Simulation summary

Calculations on LiCdSb in F-43m, No. 216 with r2SCAN yield a cell volume V of 298.5 Å³, a number of formula units Z of 4 and a volume per atom of 24.87 Å³. Calculations on PaCF in P63mc with r2SCAN yield a cell volume V (Z = 4) of 177.8 Å³. With MACE-MPA-0 (machine-learned potential), we obtain for GeSiO4 in I-4m2, No. 119 a cell volume V of 117.8 Å³ and a number of formula units Z of 2. With r2SCAN, we obtain for CsCuTe2SeS in P212121 a cell volume V of 792.0 Å³ and a number of formula units Z of 4. With r2SCAN, we obtain for Sr2Pt4Si in I-4 a cell volume V (14 atoms) of 325.9 Å³. With LDA, we obtain for SnGeS3 in P21/c, No. 14 a cell volume V of 452.0 Å³ and a number of formula units Z of 4. With HSE06, we obtain for NaGaO2 in I-42d a cell volume V of 209.1 Å³ and a number of atoms in the cell of 16. Calculations on PdCoOS in R3m, No. 160 with PBEsol yield a cell volume V (hexagonal axes) of 150.5 Å³, a number of atoms in the cell of 12 and a volume per atom of 12.54 Å³. With r2SCAN, we obtain for Cs3Ca2PuO6 in C2/m a cell volume V of 446.6 Å³, a number of atoms in the cell of 24 and a volume per atom of 18.61 Å³. Calculations on fcc elemental lead with r2SCAN yield a cell volume V of 124.0 Å³, a number of atoms in the cell of 4 and a volume per atom of 30.99 Å³. Calculations on CaThN2 in I41/amd, No. 141 with HSE06 yield a cell volume V (Z = 4) of 266.1 Å³. With PET-OMAD-S (machine-learned potential), we obtain for BaPb3Te4 in Cmmm a cell volume V of 570.8 Å³ and a number of atoms in the cell of 16. Calculations on IrGa2 in Fm-3m, No. 225 with r2SCAN yield a cell volume V (Z = 4) of 203.2 Å³. Calculations on Rb2LiIrH6 in P-3m1, No. 164 with r2SCAN yield a cell volume V (10 atoms) of 151.9 Å³ and a volume per atom of 15.19 Å³. With PBEsol, we obtain for LaTi2Zn4 in I4/mmm, No. 139 a cell volume V of 241.3 Å³, a number of formula units Z of 2 and a volume per atom of 17.24 Å³. Calculations on SnGe6C in Cm, No. 8 with PBEsol yield a cell volume V (16 atoms) of 333.1 Å³ and a volume per atom of 20.82 Å³. With PBE+D3(BJ), we obtain for ScTaSe2Te2 in P3m1, No. 156 a cell volume V of 148.6 Å³, a number of formula units Z of 1 and a volume per atom of 24.76 Å³. Calculations on W4Ru3Al in Pmmm, No. 47 with MACE-MPA-0 (machine-learned potential) yield a cell volume V of 120.7 Å³ and a number of formula units Z of 1. Calculations on Sc4Ni7Si6 in Im-3m, No. 229 with r2SCAN yield a cell volume V (34 atoms) of 461.7 Å³. Calculations on La2PdAs2 in P63/mmc with r²SCAN+SOC yield a cell volume V of 253.8 Å³ and a number of formula units Z of 2. Calculations on BaLi2SnSe4 in P-421m, No. 113 with PBE yield a cell volume V of 490.2 Å³, a number of formula units Z of 2 and a volume per atom of 30.64 Å³. Calculations on Te4O9 in R-3, No. 148 with r²SCAN+rVV10 yield a cell volume V (hexagonal axes) of 1089 Å³, a number of atoms in the cell of 78 and a volume per atom of 13.96 Å³. Calculations on La2PdS5 in Pc with r²SCAN+rVV10 yield a cell volume V of 1742 Å³, a number of atoms in the cell of 80 and a volume per atom of 21.77 Å³. With HSE06, we obtain for NaLiMgZrSe4 in P2/m a cell volume V (Z = 1) of 174.6 Å³. With PBEsol, we obtain for Zn3GaAlO6 in R3m, No. 160 a cell volume V (hexagonal axes) of 357.2 Å³, a number of atoms in the cell of 33 and a volume per atom of 10.82 Å³. Calculations on Au4C6Se3S3 in P1, No. 1 with PBEsol yield a cell volume V of 291.3 Å³ and a number of atoms in the cell of 16. With PBEsol, we obtain for YAuCu4 in F-43m a cell volume V of 345.6 Å³, a number of formula units Z of 4 and a volume per atom of 14.40 Å³. With WC, we obtain for MgCd2S2Se in I-4m2 a cell volume V of 304.2 Å³, a number of formula units Z of 2 and a volume per atom of 25.35 Å³. Calculations on Au5Ge in C2/m, No. 12 with HSE06 (remark: doubtful: it relaxed to a cell whose proportions differ from the given one's by over 8%) yield a cell volume V of 211.7 Å³, a number of formula units Z of 2 and a volume per atom of 17.64 Å³. Calculations on TlDy6S4 in Cmcm, No. 63 with r2SCAN yield a cell volume V (Z = 4) of 1025 Å³ and a volume per atom of 23.29 Å³. Calculations on beta-zinc borate phosphate with r2SCAN yield a cell volume V of 801.4 Å³ and a number of atoms in the cell of 72. Calculations on TiAlH6 in R-3 with PET-OMat-S (machine-learned potential) (remark: doubtful: it relaxed to a cell whose proportions differ from the given one's by over 8%) yield a cell volume V (hexagonal axes, Z = 3) of 207.1 Å³.